Formula; Symmetry; Functional; E_form [eV atom⁻¹]
monoclinic As2SeS2; #14; r²SCAN+rVV10; -0.16